Computed values

| Crystal | Symmetry | Functional | Remark | Result |
|---|---|---|---|---|
| Sr2InRuO6 | P21/c | r²SCAN | - | calculated band gap 1.4 eV |
| Zr6Sn2C | Fm-3m | r²SCAN | - | absorption of a small sphere in water (400 to 700 nm) 12 μm²/μm³; absorption of a small sphere in water (700 to 1350 nm) 6.2 μm²/μm³ |
| BiGeF5 | P1 | r²SCAN | - | switching barrier upper bound 69.4 meV/atom; polar well depth upper bound 33.2 meV/atom; ideal switching field upper bound 73.0 MV/cm; non-polar reference's energy above the crystal 33.2 meV/atom |
| Yb on CdS(000-1) | - | r2SCAN with HSE06 band edges | this method failed a lab check: a barrier's change between two contacts on one III–V crystal; this method failed a lab check: a barrier's change between two nitrides or other such compounds on Si or Ge | electron barrier 0.13 eV; hole barrier 2.04 eV |